Simulation summary

## HfY4N5 (space group I4)
the Boltzmann equation for a metal (on r2SCAN's electron-phonon coupling, with PBEsol's spin-orbit correction) results
electronic mean free path ℓ at room temperature from r²SCAN, with any spin–orbit coupling correction included: 11.1 nm
ρph(300 K): 22.88 μΩ-cm
r2SCAN resistivity of a square wire of width 8 nm at room temperature, including any spin-orbit correction: 41.3 μΩ-cm
electron Drude lifetime τD at room temperature from r2SCAN, with spin–orbit correction if any: 13.1 fs
maximum-to-minimum directional resistivity ratio from r2SCAN with any spin-orbit coupling correction: 1.18
minimum over directions of the phonon-limited resistivity ρ at room temperature (r2SCAN, with SOC correction if any): 20.57 μΩ-cm

## Al9Pd2Sr (space group P6/mmm)
DFT-r2SCAN results
computed bandgap energy: 0.0 eV

## AlScCa2O (space group P4/mmm)
DFT-r2SCAN results
Bader partial charge averaged over Ca sites: 1.29 e
Bader partial charge averaged over Sc sites: 1.33 e
Bader partial charge averaged over Al sites: -2.36 e
Bader partial charge averaged over O sites: -1.55 e

## Li3CePu2Se6 (space group C2/m)
DFT-HSE06 results
computed bandgap energy: 2.5 eV

## In2Pd12ZrHf (space group I4/mmm)
r2SCAN+SOC results
electronic density of states near the Fermi level (within about 0.4 eV): 0.371 states/eV per atom

## AgHg2O2(NO3) (space group Pnma)
r2SCAN+rVV10 results
Ag-site Vzz: -12.7 ×10²¹ V/m²
Ag-site field-gradient asymmetry parameter: 0.55

## TaVSe4 (space group C2/m)
r2SCAN+rVV10 results
per-atom electron population of the occupied Ta(5d) states: 3.7
per-atom electron population of the occupied V(3d) states: 3.8
vanadium 3d band centre (filled states only, Fermi level at zero): -1.96 eV
per-atom electron population of the occupied Se(4p) states: 4.4
selenium 4p band centre (filled states only, Fermi level at zero): -3.20 eV

## cubic KMgF3(100)/tetragonal NdOBr(001) heterojunction
r2SCAN+rVV10 with HSE06 band edges results
remark: 4f levels left out
valence band step from NdOBr to KMgF3: -0.911 eV
conduction band step from NdOBr to KMgF3: 3.39 eV

## NiPd2Ag2 (space group P2/m)
PBEsol+DMFT results
largest lasting magnetic moment of any d shell in the paramagnetic regime: 0.807 Bohr magnetons
largest unscreened (instantaneous) d-shell local moment: 1.044 Bohr magnetons

## Ca4AgIn3 (space group P4/mmm)
DFT-r2SCAN results
unscreened Drude plasma frequency ħω_p: 5.62 eV
lowest of the three principal unscreened plasma energies: 5.05 eV
energy of the lowest plasmon mode: 10.57 eV
LSPR quality factor −ε′/ε″ (λ = 633 nm): 0.98
opaque-surface solar absorptance α_sol: 31 %
light transmittance τv of a 10 nm layer: 44 %

## InZr2 (001) surface (space group C2/m), 13.8 Å thick film
r2SCAN+rVV10 results
electronic density of states near the Fermi level (within about 0.2 eV): 0.919 states/eV per atom

## Cs3Sr2UTe6 (space group C2/m), at 300 K
r2SCAN+rVV10 results
median phonon mean free path for heat conduction: 18 nm
median group velocity of heat-carrying phonons: 1.4 km/s
median τph (heat carriers): 12 ps

## cubic magnesium dioxide
DFT-r2SCAN results
mean atomic volume: 9 Å3/atom

## CsNa6Hg4 (space group P-6m2)
DFT-r2SCAN results
ΔEf: -0.2 eV/atom

## CaBa2Te3 (space group P-3m1), point defect F_Te, Wyckoff 2d, x = 1/3, y = 2/3, z = 0.86
r2SCAN+rVV10 with HSE06 band edges results
(+/0) charge transition level above the VBM: 2.14 eV
donor ionization energy (+/0): 0.04 eV

## Cr4V3 (space group R-3), -0.5% strain applied along the [0001] axis
DFT-r2SCAN results
electronic density of states near the Fermi level (within about 0.4 eV): 0.869 states/eV per atom
ΔE vs. the undeformed cell: 0.147 meV atom⁻¹
tension-positive uniaxial stress: -0.698 GPa

## MoW3GeSi7 (space group P4mm)
DFT-r2SCAN results
mean atomic volume: 14 Å3/atom

## Al2InAs3 (space group Cc)
an optimally tuned hybrid (PBE-based) results
tuned amount of Fock exchange in the short range: 29.0 %
spread of the Wannier function used for tuning: 3.37 Å²

## CdPb4Se5 (space group R-3m)
GFN1-xTB (tight binding) results
Voigt–Reuss–Hill shear modulus: 25.09 GPa
Young's modulus (Voigt–Reuss–Hill average): 67.52 GPa
elastic stiffness c11: 108.8 GPa
elastic stiffness c12: 51.64 GPa
elastic stiffness c13: 60.75 GPa
elastic stiffness c33: 92.30 GPa

## La4N3 (space group R-3m)
r2SCAN+rVV10 results
bulk modulus B0: 73 GPa

## RuNiNb (space group Amm2)
DFT-r2SCAN results
optical dielectric constant (real part, 633 nm): 2.1
dielectric loss factor ε″ at 633 nm wavelength: 42

## LaCu2Ge2 (space group I4/mmm), neutral Ge vacancy, Ge-rich
DFT-r2SCAN results
defect formation enthalpy ΔHf: 2.3 eV

## HgAgPS4 (001) surface (space group Pc), top layer a half layer of Hg, then S, from the bulk band edges
DFT-HSE06 results
surface IP: 6.5 eV

## titanite-type CaGe2O5 (space group C2/c), (100) biaxial strain, ε = -1.2%
DFT-r2SCAN results
a: 6.572 Å
b-axis length: 8.704 Å
lattice parameter c: 6.813 Å
density ρ: 4.897 g/cm^3
average nearest-neighbor distance ⟨dNN⟩: 1.831 Å
shortest O–neighbor distance in the first coordination shell: 1.747 Å
experiment: unstrained CaGe2O5 (phase not stated): density 4.86 g/cm³

## AlGaSc2N4 (space group C2/m), P = 2 GPa
MS0 results
computed lowest direct band-gap energy E_dir: 2.146 eV

## TcCdO4Cl (space group C2/m)
DFT-r2SCAN results
average atomic basin volume of cadmium from Bader analysis: 15.3 Å^3
average atomic basin volume of technetium from Bader analysis: 11.5 Å^3
average atomic basin volume of oxygen from Bader analysis: 17.9 Å^3
average atomic basin volume of chlorine from Bader analysis: 33.8 Å^3

## film of a-Al2Hf2O7 on InGaAs2
dielectric-dependent PBE0 results
remark: a learned potential made the glass; this method failed its lab check
computed insulator band gap: 6.642 eV

## GaMoTi3 (space group C2/m)
DFT-r2SCAN results
Bader partial charge averaged over Ti sites: 0.86 e
Bader partial charge averaged over Mo sites: -1.35 e
Bader partial charge averaged over Ga sites: -1.23 e

## Zn(N3)2 (zinc diazide) (space group C2)
DFT-HSE06 results
computed bandgap energy: 5.2 eV

## BiTlNa2Se4 (space group P2/m)
r2SCAN+rVV10 shifted to the HSE06 gap results
n∞: 3.19
high-frequency dielectric constant: 10.2
refractive index at 589 nm: 3.25
Δn(λ → ∞): 0.278
double refraction for 589 nm light: 0.221
lowest photon energy with direct absorption coefficient α_dir ≥ 1 μm⁻¹: 1.29 eV

## Ga3Al5PAs7 (space group R3m), at 3 GPa
PBEsol+D3 results
directionally averaged hole effective mass (harmonic mean): 0.239 m_0

## a-Sc2O3, point defect Ga_Sc, mean value for the sites sampled
DFT-HSE06 results
remark: this method failed its lab check; a learned potential made the glass
(+/0) charge transition level above the VBM: 0.77 eV
donor ionization energy (+/0): 4.72 eV
acceptor ionization energy (0/−): 5.06 eV
(0/−) charge transition level below the CBM: 0.43 eV
(−/2−) charge transition level above the VBM: 4.14 eV
(−/2−) charge transition level below the CBM: 1.35 eV